At the r²SCAN+U level, AlMoO4 (Cmmm) (at 600 K) shows a median free path (heat carriers) of 12 nm, a median speed (heat carriers) of 4.4 km/s and a median lifetime (heat carriers) of 2.2 ps. At the r²SCAN+rVV10 level, BaAg2HfS4 (I222) shows an energy above hull of 72 meV/atom, a cohesive energy of 4.76 eV/atom, a density of 5.56 g/cm³ and a formation energy with spin-orbit coupling of -1.318 eV/atom. At the GW (G₀W₀@r²SCAN) level, SnV3O8 (P1) shows a distance between the two spins' valence tops of 2.44 eV, a distance between the two spins' conduction bottoms of 0.44 eV, a quasiparticle weight at valence top of 0.62 and a quasiparticle weight at conduction bottom of 0.64. At the r2SCAN level, Ba2Au3GaAl4 (P-4m2) shows an interband ε2 (0.5 eV) of 63, an interband ε2 (0.75 eV) of 39, an interband ε2 (1 eV) of 30, an interband ε2 (1.25 eV) of 23, an interband ε2 (1.5 eV) of 29 and an interband ε2 (2 eV) of 16. According to r²SCAN with HSE06 band edges, a V_N center in α-CaSiN2 (site 8c at 0.2 0.57 0.41, in the growth that favours it most) (remark: further charges may be stable) has a formation energy with Fermi level at valence band top (charge +3) of -3.24 eV, a formation energy with Fermi level at valence band top (charge +2) of -1.81 eV, a formation energy with Fermi level at valence band top (charge +1) of -0.56 eV, a formation energy with Fermi level at valence band top (charge 0) of 2.94 eV and a formation energy with Fermi level at valence band top (charge -1) of 6.50 eV. At the r2SCAN level, RaTeO3 (P2_1/m) shows a calculated least direct gap with spin-orbit coupling of 3.35 eV. According to PBEsol+DMFT, A15 V3Ni has a largest lasting moment of a d shell in the paramagnet of 0.290 μB and a largest instantaneous moment of a d shell of 1.905 μB. According to r²SCAN with HSE06 band edges, a V_In center in ordered In0.125Ga0.875N (Cm) has an emission width at 300 K (hole capture at charge -1) of 0.34 eV. At the r²SCAN+D4 level, PtCr2O8 (C2/m) shows a shear modulus of 22 GPa and a Young's modulus of 54 GPa. At the r2SCAN level, La8Ga2Al (C2/m) shows an electrons per atom (filled shells, La 5d) of 2.3, a band centre from the Fermi level (filled shells, La 5d) of -1.09 eV, an electrons per atom (filled shells, La 4f) of 0.1, a band centre from the Fermi level (filled shells, La 4f) of -0.76 eV, an electrons per atom (filled shells, Ga 4s) of 1.2 and a band centre from the Fermi level (filled shells, Ga 4s) of -5.78 eV. According to r²SCAN+rVV10, a-Nb0.39La0.37Ti0.24O2.01 (remark: a learned potential made the glass) has a harmonic heat capacity (500 K) of 0.511 J/(g K) and a harmonic heat capacity (600 K) of 0.528 J/(g K). At the r2SCAN level, Sc2MnZn6 (P-3m1) shows an electrons per atom (filled shells, Sc 3d) of 2.1, a band centre from the Fermi level (filled shells, Sc 3d) of -1.51 eV, an electrons per atom (filled shells, Mn 3d) of 5.7, a band centre from the Fermi level (filled shells, Mn 3d) of -2.95 eV, an electrons per atom (filled shells, Zn 3d) of 10 and a band centre from the Fermi level (filled shells, Zn 3d) of -7.52 eV. At the r2SCAN level, CaAuZn11 (C2/m) (remark: metallic, and in good metals electrons carry most of the heat) shows a bulk over shear modulus of 2.37, a longitudinal sound speed of 4.17 km/s, a transverse sound speed of 2.17 km/s, a mean sound speed of 2.42 km/s, a Debye temperature of 288 K and a minimum lattice thermal conductivity of 0.75 W/(m K). At the r²SCAN+rVV10 level, NaSrInAs2 (C2/m) shows a volume of 28.8 Å³/atom. At the SevenNet-l3i5+D3(BJ) (machine-learned potential) level, La2Au2S5O (P1) shows a bulk modulus of 59 GPa. At the r²SCAN+rVV10 level, a Cu (110) contact to 1L-MoTe2 shows a unrelaxed work of separation of 1.03 J/m², a spacing of 2.42 Å, a work function of the contact of 4.47 eV and a change of vacuum level on adding the sheet of -0.302 eV.